Task: estimate the r2SCAN+rVV10 result for monoclinic ordered Cs₀.₄Li₀.₆I (space group C2/m, #12).
Answer: mean atoms-in-molecules (AIM) charge on Cs 0.82 e, mean atoms-in-molecules (AIM) charge on Li 0.90 e and mean atoms-in-molecules (AIM) charge on I -0.87 e

Task: estimate the r2SCAN meta-GGA result for ScZrF6 (space group Fm-3m).
Answer: mean atoms-in-molecules (AIM) charge on Sc 2.13 e, mean atoms-in-molecules (AIM) charge on Zr 2.55 e and mean atoms-in-molecules (AIM) charge on F -0.78 e